Simulation summary

When tetragonal V8Os [I4/mmm, no. 139] is calculated with r²SCAN, the states at the Fermi level per eV per atom of its element (V 3d) is 1.19 and the states at the Fermi level per eV per atom of its element (Os 5d) is 0.25.
When tetragonal Ni15Cu4Ga [P4/mmm, no. 123] is calculated with r²SCAN, the states at the Fermi level per eV per atom of its element (Ni 3d) is 0.82, the states at the Fermi level per eV per atom of its element (Cu 3d) is 0.24, the states at the Fermi level per eV per atom of its element (Ga 4s) is 0.11 and the states at the Fermi level per eV per atom of its element (Ga 4p) is 0.17.
We ran r²SCAN on Yb2Ni12P7 [P-6] and found that its states at the Fermi level per eV per atom of its element (Yb 5d) is 0.54, its states at the Fermi level per eV per atom of its element (Yb 4f) is 0.88, its states at the Fermi level per eV per atom of its element (Ni 3d) is 0.76 and its states at the Fermi level per eV per atom of its element (P 3p) is 0.43.
We ran r²SCAN on hexagonal ScHf5Zr3 [P6_3/mcm, no. 193] and found that its states at the Fermi level per eV per atom of its element (Sc 3d) is 0.26, its states at the Fermi level per eV per atom of its element (Hf 5d) is 0.46 and its states at the Fermi level per eV per atom of its element (Zr 4d) is 0.52.
We ran r²SCAN on Ti2V4In3C3 [C2/c] and found that its states at the Fermi level per eV per atom of its element (Ti 3d) is 0.70, its states at the Fermi level per eV per atom of its element (V 3d) is 1.22, its states at the Fermi level per eV per atom of its element (In 5s) is 0.015, its states at the Fermi level per eV per atom of its element (In 5p) is 0.14 and its states at the Fermi level per eV per atom of its element (C 2p) is 0.042.
When Y6PtIn2 [P-62m] is calculated with r²SCAN, the states at the Fermi level per eV per atom of its element (Y 4d) is 0.73, the states at the Fermi level per eV per atom of its element (Pt 5d) is 0.12, the states at the Fermi level per eV per atom of its element (In 5s) is 0.018 and the states at the Fermi level per eV per atom of its element (In 5p) is 0.37.
When monoclinic MgAu8Zn2 [C2/m, no. 12] is calculated with r²SCAN, the states at the Fermi level per eV per atom of its element (Au 5d) is 0.057 and the states at the Fermi level per eV per atom of its element (Zn 3d) is 0.005.
When tetragonal Ir4PdGa5 [P4/mmm, no. 123] is calculated with r²SCAN, the states at the Fermi level per eV per atom of its element (Ir 5d) is 0.23, the states at the Fermi level per eV per atom of its element (Pd 4d) is 0.12, the states at the Fermi level per eV per atom of its element (Ga 4s) is 0.063 and the states at the Fermi level per eV per atom of its element (Ga 4p) is 0.098.
When orthorhombic LaYPtAu [Amm2, no. 38] is calculated with r²SCAN, the states at the Fermi level per eV per atom of its element (La 5d) is 0.88, the states at the Fermi level per eV per atom of its element (La 4f) is 0.10, the states at the Fermi level per eV per atom of its element (Y 4d) is 0.77, the states at the Fermi level per eV per atom of its element (Pt 5d) is 0.11 and the states at the Fermi level per eV per atom of its element (Au 5d) is 0.049.
We ran r²SCAN on Pd3Cu2Au4 [C2/m] and found that its states at the Fermi level per eV per atom of its element (Pd 4d) is 0.36, its states at the Fermi level per eV per atom of its element (Cu 3d) is 0.092 and its states at the Fermi level per eV per atom of its element (Au 5d) is 0.089.
We ran r²SCAN on tetragonal Ti2Sb [I4/mmm, no. 139] and found that its states at the Fermi level per eV per atom of its element (Ti 3d) is 1.00, its states at the Fermi level per eV per atom of its element (Sb 5s) is 0.006 and its states at the Fermi level per eV per atom of its element (Sb 5p) is 0.086.
We ran r²SCAN on rhombohedral Cr3N2 [R-3c, no. 167] and found that its states at the Fermi level per eV per atom of its element (Cr 3d) is 0.50 and its states at the Fermi level per eV per atom of its element (N 2p) is 0.096.
We ran r²SCAN+U on quadruple perovskite SrCu3Fe4O12 [Im-3] and found that its states at the Fermi level per eV per atom of its element (Sr 4d) is 0.013, its states at the Fermi level per eV per atom of its element (Cu 3d) is 0.14, its states at the Fermi level per eV per atom of its element (Fe 3d) is 0.20 and its states at the Fermi level per eV per atom of its element (O 2p) is 0.23.
We ran r²SCAN on MoCoB [Pnma] and found that its states at the Fermi level per eV per atom of its element (Mo 4d) is 0.30, its states at the Fermi level per eV per atom of its element (Co 3d) is 0.42 and its states at the Fermi level per eV per atom of its element (B 2p) is 0.049.
When CaZn [Pnma] is calculated with r²SCAN, the states at the Fermi level per eV per atom of its element (Ca 3d) is 0.65 and the states at the Fermi level per eV per atom of its element (Zn 3d) is 0.005.
We ran r²SCAN on monoclinic Ca4PtAu [C2/c, no. 15] and found that its states at the Fermi level per eV per atom of its element (Ca 3d) is 0.41, its states at the Fermi level per eV per atom of its element (Pt 5d) is 0.10 and its states at the Fermi level per eV per atom of its element (Au 5d) is 0.032.